{"formula": "YZnInSe₃", "sg": "#63", "xc": "r2SCAN+rVV10", "unit cell volume (Z = 4) [Å³]": 627.4, "volume per atom [Å³]": 26.14}
{"formula": "Ti2AgO", "sg": "P-3m1", "xc": "DFT-r2SCAN", "unit cell volume [Å³]": 107.5, "number of formula units Z": 2}
{"formula": "Ba₂Cu₅F₁₄", "sg": "#15", "xc": "r2SCAN+U", "unit cell volume (84 atoms) [Å³]": 1105}
{"formula": "AgInSeSO₈", "sg": "#8", "xc": "GAM", "unit cell volume (Z = 2) [Å³]": 362.6, "volume per atom [Å³]": 15.11}
{"formula": "SiSn", "sg": "Fm-3m", "xc": "DFT-r2SCAN", "unit cell volume (8 atoms) [Å³]": 177.1, "volume per atom [Å³]": 22.13}
{"formula": "Si₂CGe", "sg": "#186", "xc": "LAK", "unit cell volume [Å³]": 126.1, "number of formula units Z": 2}
{"formula": "Mg3Zn2Se5", "sg": "I4/mmm", "xc": "DFT (LDA)", "unit cell volume [Å³]": 385.8, "number of formula units Z": 2}
{"formula": "HfTi₂GeO₈", "sg": "#10", "xc": "MACE-MPA-0 (machine-learned potential)", "unit cell volume [Å³]": 131.3, "number of atoms in the cell": 12}
{"formula": "AuI", "sg": "P42/ncm", "xc": "DFT (LDA)", "unit cell volume [Å³]": 234.9, "number of atoms in the cell": 8}
{"formula": "AlPbSb", "sg": "#164", "xc": "MACE-MPA-0 (machine-learned potential)", "remark": "doubtful: it relaxed to a cell whose proportions differ from the given one's by over 8%", "unit cell volume (6 atoms) [Å³]": 206.6}
{"formula": "TiCo₃Ga₄", "sg": "#123", "xc": "DFT-r2SCAN", "unit cell volume [Å³]": 99.88, "number of formula units Z": 1}
{"formula": "hexagonal Li₂O₂", "xc": "DFT-r2SCAN", "unit cell volume [Å³]": 63.68, "number of atoms in the cell": 8}
{"formula": "Li₃SbS₄", "sg": "#215", "xc": "r2SCAN+rVV10", "unit cell volume [Å³]": 220.9, "number of atoms in the cell": 8, "volume per atom [Å³]": 27.61}
{"formula": "Zn₂CdGe₃As₆", "sg": "#5", "xc": "optPBE-vdW", "unit cell volume (24 atoms) [Å³]": 597.4}
{"formula": "GeBiGa₃Te₇", "sg": "#156", "xc": "DFT (LDA)", "unit cell volume (12 atoms) [Å³]": 321.8}
{"formula": "La₂AlGaO₆", "sg": "#148", "xc": "DFT-PBEsol", "unit cell volume (hexagonal axes) [Å³]": 337.8, "number of formula units Z": 3, "volume per atom [Å³]": 11.26}